Calculated properties

compound; space group; theory; remark; formation energy per atom [eV/atom]
thorium protactinium nitride (Th5Pa3N8); No. 166; r2SCAN; -; -1.75
CaNb2O4; Pbcm; r2SCAN; -; -2.91
Ho2(CO3)(OH)4; No. 14; r2SCAN+rVV10; -; -2.31
barium indium plutonium oxide (Ba4InPu3O12); No. 2; r2SCAN+U; -; -3.12
La2NiAu intermetallic; No. 26; r2SCAN; -; -0.55
In3PO7; No. 160; LDA; -; -1.98
Zr4Co3Rh intermetallic; No. 166; r2SCAN; -; -0.44
Ni2RhIr2; Cmcm; r2SCAN; -; 0.06
ordered Ba0.5Ca0.5Mg; No. 123; r2SCAN; -; -0.02
CsBrI2; No. 166; PBEsol; -; -1.02
tantalum aluminum gallium boride (Ta4Al3GaB4); No. 8; r2SCAN; -; -0.52
Ba2GaSi5In2; No. 38; PBEsol; -; -0.22
C14H10ClNO2; P-1; r2SCAN+rVV10; -; -0.15
yttrium platinum fluoride (YPtF7); No. 14; r2SCAN; -; -2.85
Cs2CrOBr5; No. 107; r2SCAN+rVV10; doubtful: it includes the strain energy of another functional's geometry; -1.61
yttrium aluminum selenide (YAlSe3); No. 8; r2SCAN+rVV10; -; -1.54
ordered Cs0.5Li0.5Br; No. 129; r2SCAN+rVV10; -; -1.90
BeSi2CN2; No. 119; HSE06; -; -0.92
LaPd4ZnAl2 intermetallic; No. 166; r2SCAN; -; -0.81
CdMg3S3Se; R3m; r2SCAN; -; -1.40
alpha-PbAlO(BO3); -; r2SCAN; -; -2.53
Na3La2(BO3)3; No. 38; r2SCAN; -; -2.87
AgBC4P3N; No. 160; r2SCAN; -; 0.74
C3GeSi10; No. 160; PBEsol; -; 0.35